First-principles data

formula, symmetry, functional, result
Ca3Sn, #176, PBEsol, unit cell volume 243.7 Å³; number of formula units Z 2
β-NaFeO2, -, r2SCAN0, unit cell volume 213.9 Å³; number of atoms in the cell 16; volume per atom 13.37 Å³
CsAcRh4As4, #123, r2SCAN+rVV10, unit cell volume 217.9 Å³; number of atoms in the cell 10
NaInOS, #26, r²SCAN, unit cell volume 170.2 Å³; number of atoms in the cell 8
hexagonal diamond Sn, P63/mmc, revPBE, unit cell volume (4 atoms) 149.8 Å³
SrLi6Zn4, P-6m2, MACE-MPA-0 (machine-learned potential), unit cell volume (Z = 1) 214.3 Å³
Ti2Ga2N, #166, r²SCAN, unit cell volume (hexagonal axes) 211.6 Å³; number of atoms in the cell 15
Zr3Ni6As5, Pmmn, r²SCAN, unit cell volume (28 atoms) 406.6 Å³
rock-salt ScN, Fm-3m, AM05, unit cell volume 89.58 Å³; number of atoms in the cell 8
MgCoO2, #166, PBEsol, unit cell volume (hexagonal axes) 109.9 Å³; number of formula units Z 3
Ag2MgGeTe4, I-4, HSE06, unit cell volume 513.6 Å³; number of formula units Z 2
SrBi2PuO8, Cmmm, r²SCAN, unit cell volume 383.3 Å³; number of formula units Z 2
Li2UBr6, #12, PBEsol, unit cell volume 518.9 Å³; number of atoms in the cell 18
Ga4Al2P3Sb3, Cm, PBE, unit cell volume (Z = 2) 602.9 Å³
LiSnSi3P4, #12, r2SCAN+rVV10, unit cell volume 745.2 Å³; number of atoms in the cell 36; volume per atom 20.70 Å³
RbH, Cmcm, r2SCAN+rVV10, unit cell volume (8 atoms) 191.3 Å³